{"formula": "La2MnVO6", "sg": "C2/m", "xc": "r2SCAN+U", "remark": "the magnetic order is undecided", "largest atom-resolved magnetic moment [μ_B]": 4.10, "saturation magnetisation μ_0M_s [T]": 0.00, "lowest energy among non-FM spin configurations, referenced to FM [meV per magnetic atom]": -1}
{"formula": "CuNiGa4S8", "sg": "P-4, tetragonal", "xc": "r2SCAN meta-GGA", "largest atom-resolved magnetic moment [μ_B]": 1.38, "saturation magnetisation μ_0M_s [T]": 0.00, "lowest energy among non-FM spin configurations, referenced to FM [meV per magnetic atom]": -77}